DFT (PBEsol) gives Pb3MgSe4 (space group P4/mmm) a softest optical mode frequency at q = 0 (negative if unstable) of -71.43 1/cm. hybrid DFT (HSE06) gives CuCo2Hf (space group P4/mmm, tetragonal) (in the unit cell of HfRh2Cu) (remark: doubtful) a softest optical mode frequency at q = 0 (negative if unstable) of 96.38 1/cm. DFT (PBEsol) predicts that AlGaIn2As4 (space group P3m1, trigonal) has a softest optical mode frequency at q = 0 (negative if unstable) of 34.99 1/cm, a directionally averaged lattice thermal conductivity κL at 300 K of 13.70 W m⁻¹ K⁻¹, a basal-plane (⊥ c) lattice thermal conductivity at T = 300 K of 15.52 W m⁻¹ K⁻¹, a c-axis lattice thermal conductivity at 300 K of 10.06 W m⁻¹ K⁻¹ and an orientation-averaged phonon thermal conductivity at 300 K for isotopically pure material of 13.77 W m⁻¹ K⁻¹. rVV10 gives Ti2S4Br3Cl (space group P1, triclinic) a softest optical mode frequency at q = 0 (negative if unstable) of 75.57 1/cm. hybrid DFT (HSE06) predicts that ZnBe3SeTe3 (space group Pm, monoclinic) ((100) plane strained biaxially by -2%) has a softest optical mode frequency at q = 0 (negative if unstable) of 56.79 1/cm. hybrid DFT (HSE06) gives ZrMgTeO6 (space group P312, trigonal) ((11-20) plane strained biaxially by +1%) a softest optical mode frequency at q = 0 (negative if unstable) of 64.90 1/cm. DFT (PBEsol) gives D03 Fe3Ge (+2.4% [111] uniaxial strain, lateral dimensions fixed) a softest optical mode frequency at q = 0 (negative if unstable) of 199.7 1/cm. DFT (r2SCAN) predicts that AuCs2Br (space group P4/mmm, tetragonal) (in the unit cell of Cs2AuCl) has a softest optical mode frequency at q = 0 (negative if unstable) of 49.90 1/cm. MACE-MPA-0 (machine-learned potential) gives TiYO (space group P4/nmm, tetragonal) a softest optical mode frequency at q = 0 (negative if unstable) of 115.5 1/cm. r²SCAN+D3(BJ) predicts that SnZr2S2Se4 (space group P3m1, trigonal) (+2.4% uniaxial strain parallel to [11-20]) has a softest optical mode frequency at q = 0 (negative if unstable) of 20.84 1/cm. DFT (PBEsol) predicts that Ag2HgSiTe4 (space group Pmn21) has a softest optical mode frequency at q = 0 (negative if unstable) of 19.86 1/cm. PET-OMat-S (machine-learned potential) predicts that HgNaCsSe2 (space group I-4m2, tetragonal) has a softest optical mode frequency at q = 0 (negative if unstable) of 34.88 1/cm. DFT (PBEsol) gives InSnRbBr4Cl2 (space group C2, monoclinic) ((001) in-plane biaxial strain of -2.4%, no out-of-plane cell relaxation) a softest optical mode frequency at q = 0 (negative if unstable) of -27.12 1/cm, a direction-averaged optical dielectric constant of 3.524 and a long-wavelength index of refraction (isotropic average) of 1.877. B3LYP gives CN (space group Pnnm) (+1% uniaxial strain along [010], other dimensions held) a softest optical mode frequency at q = 0 (negative if unstable) of 288.2 1/cm. DFT (PBEsol) predicts that Ir3Cr (space group Pm-3m, cubic) has a softest optical mode frequency at q = 0 (negative if unstable) of 125.7 1/cm. r²SCAN+D4 gives AlSr3PO3 (space group P63/mmc, hexagonal) a softest optical mode frequency at q = 0 (negative if unstable) of -135.8 1/cm, a direction-averaged optical dielectric constant of 4.951 and a long-wavelength index of refraction (isotropic average) of 2.225.